First-principles data

BiVO4 [C2] by PET-OMAD-S (machine-learned potential) => volume of the unit cell (12 atoms) 179.7 Å³
ordered Mg0.25Cd0.25Zn0.5Te [P3m1] by DFT (PBE) => volume of the unit cell 259.6 Å³, number of atoms in the cell 8, volume per atom 32.45 Å³
ordered CdSe0.25Te0.75 [Pmm2] by DFT (r2SCAN) => volume of the unit cell 268.6 Å³, number of atoms in the cell 8
TlInSeBr6 [I-4] by DFT (LDA) => volume of the unit cell 500.3 Å³, number of formula units Z 2, volume per atom 27.80 Å³
MgPbHfTiO6 [F-43m] by PBEsol+U => volume of the unit cell (Z = 4) 503.4 Å³
Li2CePuF8 [I-4] by r2SCAN+U => volume of the unit cell (24 atoms) 319.7 Å³
ScNb3Fe8 [P-3m1] by DFT (r2SCAN) => volume of the unit cell (Z = 2) 334.3 Å³
RbMgP [P4/nmm] by DFT (r2SCAN) => volume of the unit cell (Z = 2) 160.3 Å³
Ti5RhIr4 [P4/mmm] by DFT (r2SCAN) => volume of the unit cell 148.3 Å³, number of atoms in the cell 10
Cs3RbNi2O4 [Amm2] by hybrid DFT (HSE06) => volume of the unit cell 521.4 Å³, number of formula units Z 2
ordered BaZr0.5Ti0.5O3 [Fm-3m] by MACE-MPA-0 (machine-learned potential) => volume of the unit cell (40 atoms) 568.7 Å³
Mg2Co3Ni3C2 [Pmmm] by MACE-MPA-0 (machine-learned potential) => volume of the unit cell (10 atoms) 108.6 Å³, volume per atom 10.86 Å³
SiF4 [I-43m] by HSE06+D3 (remark: doubtful: two programs disagree under rVV10) => volume of the unit cell (10 atoms) 159.8 Å³
La2Pt4ZnAg3 [C222] by r2SCAN+D3(BJ) => volume of the unit cell (Z = 2) 402.0 Å³, volume per atom 20.10 Å³
PdBr4Cl2 [Immm] by r2SCAN+rVV10 => volume of the unit cell (Z = 2) 399.0 Å³, volume per atom 28.50 Å³
Pb4MnTe5 [R-3m] by DFT (r2SCAN) => volume of the unit cell (hexagonal axes) 1969 Å³, number of atoms in the cell 60
ordered Sn0.5Ge0.5Te [R-3m] by PET-OMAD-S (machine-learned potential) => volume of the unit cell (hexagonal axes) 338.6 Å³, number of atoms in the cell 12
Al2SnTe [I-42d] by PBEsol+D3 => volume of the unit cell (16 atoms) 470.8 Å³, volume per atom 29.42 Å³
InCu3O2 [R-3m] by DFT (PBE) => volume of the unit cell (hexagonal axes, Z = 3) 298.8 Å³
YRe2 [R-3m] by DFT (r2SCAN) => volume of the unit cell (hexagonal axes, 54 atoms) 1004 Å³
ordered LiZnAs0.5P0.5 [P-4m2] by DFT (r2SCAN) => volume of the unit cell (6 atoms) 97.81 Å³
Hf3PtCu2Zn3 [P-62m] by DFT (r2SCAN) => volume of the unit cell 145.7 Å³, number of atoms in the cell 9
ordered Cr2Se0.5S2.5 [C2] by hybrid DFT (HSE06) => volume of the unit cell 350.6 Å³, number of atoms in the cell 20
LiSnAs [P63mc] by DFT (PBEsol) => volume of the unit cell 130.1 Å³, number of formula units Z 2